DFT results

We ran r2SCAN meta-GGA on monoclinic Cu2Au2Ga intermetallic (space group C2/c, #15) and found that its field gradient Vzz (Cu) is 1.36 ×10²¹ V/m², its field gradient's asymmetry (Cu) is 0.53, its quadrupole coupling size (Cu) is 7.22 MHz, its highest NQR line (Cu) is 3.77 MHz, its field gradient Vzz (Ga) is -3.09 ×10²¹ V/m² and its field gradient's asymmetry (Ga) is 0.26. We ran r2SCAN meta-GGA on tetragonal Zr2Pd2In intermetallic (space group P42/mnm, #136) and found that its electrons per atom (filled shells, In 5p) is 2.4 and its band centre from the Fermi level (filled shells, In 5p) is -2.58 eV. We ran PET-OMat-S (machine-learned potential) on rhombohedral cadmium germanium nitride (space group R-3m, #166) and found that its highest zone-centre vibration of the computed cell is 926.2 cm⁻¹. We ran r2SCAN + SOC on rhombohedral IPbTeTl (space group R3m, #160) and found that its r2SCAN gap with the coupling is 0.69 eV. When V_Au^{0} in hexagonal ZrNiAuAl intermetallic (space group P-6m2, #187) (32-atom cell) is calculated with HSE06 hybrid DFT, the density of states within about 0.4 eV of the Fermi level is 0.390 states/eV per atom. We ran r2SCAN+U on orthorhombic MgNiZrO4 (magnesium nickel zirconium oxide) (space group Pnma, #62) and found that its density is 5.56 g/cm³ and its energy above competing phases is 156 meV/atom. When tetragonal BaInAlTe4 (barium indium aluminum telluride) (space group P4/nbm, #125) is calculated with r2SCAN meta-GGA, the bulk modulus is 22 GPa. We ran r2SCAN with HSE06 band edges on As on Si's site in 8H-SiC (space group P63mc) (site 2b at 1/3 2/3 0.38, in the growth that favours it most) (remark: further charges may be stable) and found that its formation energy with Fermi level at valence band top (charge +1) is 0.07 eV and its formation energy with Fermi level at valence band top (charge 0) is 2.68 eV. When rhombohedral Cs2NaAg3F12 (cesium sodium silver fluoride) (space group R-3, #148) is calculated with r2SCAN shifted to the HSE06 gap, the refractive index at 589 nm (across c) is 1.64 and the refractive index at 589 nm (along c) is 1.77. We ran HSE06 + SOC on conduction electrons in rhombohedral O6SbScZn2 (space group R3, #146) and found that its Seebeck coefficient at 300 K (doping 1e+18 per cm³) is -356 μV/K, its Seebeck coefficient at 300 K (doping 1e+19 per cm³) is -171 μV/K and its Seebeck coefficient at 300 K (doping 1e+20 per cm³) is -49 μV/K. When H_O in a-La0.2Al0.2O0.6 (mean over sites) is calculated with HSE06 hybrid DFT (remark: this method missed its lab check; a learned potential made the glass; only 3 of 6 sites gave a value), the vertical level above valence band (charge 0 to +1) is 3.39 eV, the vertical level below conduction band (charge 0 to +1) is 1.88 eV, the vertical level above valence band (charge -1 to 0) is 2.73 eV and the vertical level below conduction band (charge -1 to 0) is 2.54 eV. We ran r2SCAN meta-GGA on hexagonal Hf3NiRh2Al3 intermetallic (space group P-62m, #189) and found that its mean Bader charge (Hf) is 1.59 e, its mean Bader charge (Ni) is -3.06 e, its mean Bader charge (Rh) is -2.58 e and its mean Bader charge (Al) is 1.15 e.